Computed values

The (100) surface of Co5Al4Ge (P4/mmm) (ending in Al4Ge over 5 Co) was studied in r2SCAN, where its vacuum work function equals 3.93 eV.
The (110) surface of PtAu4Cu5 (P4/mmm) (7.9 Å film) was studied in r2SCAN, where its surface energy per unit area equals 1.47 J m-2.
Zn2In2S5 (P63mc) (temp. 600 K) was studied in r2SCAN+rVV10, where its third-order force as a percentage of the second-order force for classical thermal displacements equals 28, its 100 × τ_4ph⁻¹/τ_total⁻¹ for heat-carrying modes equals 16 and its percentage contribution of tunneling to thermal conductivity equals 12.
Within r2SCAN+rVV10, Ba3Sb2O (110) (Pbam) (Ba termination above O) is found to have a vacuum work function of 3.52 eV.
Ba2Zn15Ga2 (R-3m) was studied in r2SCAN, where its abs(C_Q) for Ga equals 21.6 MHz and its highest nuclear quadrupole resonance frequency of gallium equals 10.8 MHz.
a-In2O3-SnO2 (molar ratio 55:45) was studied in r2SCAN+rVV10 (remark: a learned potential made the glass), where its site-averaged In Born charge equals 3.30 e, its site-averaged O Born charge equals -2.14 e and its site-averaged Sn Born charge equals 4.04 e.
Within r2SCAN, ScFeGe (P4/nmm) is found to have a bulk modulus of 107 GPa.
LaY3V4O16 (C222) was studied in r2SCAN, where its shear modulus equals 47.6 GPa, its Young's modulus E equals 128 GPa, its Poisson's ratio equals 0.34, its density equals 4.35 g cm⁻³, its B equals 130 GPa and its universal elastic anisotropy (A_U) equals 3.0.
DyFeC (P42/mmc) was studied in r2SCAN, where its E_f equals -0.30 eV/atom.
Within r2SCAN, IrBiP (P21/c) is found to have an average self-force constant of Ir of 273 N/m, an average self-force constant of Bi of 182 N/m and an average self-force constant of P of 221 N/m.
SrAg6Ga4 (P-6m2) was studied in r2SCAN, where its real part ε_1 of the complex permittivity for 633 nm light equals -16 and its ε_2 at 633 nm equals 14.
Within r2SCAN+rVV10, Rb3Ce2YTe6 (C2/m) (at 300 K) is found to have a third-order force as a percentage of the second-order force for classical thermal displacements of 21, a 100 × τ_4ph⁻¹/τ_total⁻¹ for heat-carrying modes of 10 and a percentage contribution of tunneling to thermal conductivity of 8.
Fm-3m Cs2PtCl6(111) on Fm-3m Cs2SnCl6(111) was studied in r2SCAN+rVV10 with HSE06 band edges, where its valence band offset E_v(Cs2PtCl6) − E_v(Cs2SnCl6) equals 0.435 eV and its conduction band offset E_c(Cs2PtCl6) − E_c(Cs2SnCl6) equals -0.330 eV.
Y4InN3 (P63/mmc) was studied in phonons alone in r2SCAN, at 300 K, where its electron mean free path λ at 300 K (r2SCAN) equals 9.7 nm.
Within r2SCAN, BaSr5Mg6 (Cmmm) is found to have an imaginary part of the interband dielectric function at 3 eV of 5.1 and an imaginary part of the interband dielectric function at 5 eV of 1.6.
K2MnCrCl6 (I4/m) was studied in r2SCAN+U+rVV10, where its m_h* (ab plane) equals 11 m_e and its hole effective mass along c equals 1.1 m_e.